CoNiAl₂ in P4/mmm / DFT (PBE) / unit cell volume (4 atoms): 47.62 Å³
NbNiRhAl₃ in I4/mmm / hybrid DFT (HSE06) / unit cell volume (24 atoms): 332.3 Å³
LiInF₄ in Pbcn / r2SCAN+rVV10 / unit cell volume: 272.4 Å³ / number of atoms in the cell: 24 / volume per atom: 11.35 Å³
Ag₂CuO(SeO₃) in P2₁/m / r2SCAN+rVV10 / unit cell volume (Z = 4): 438.1 Å³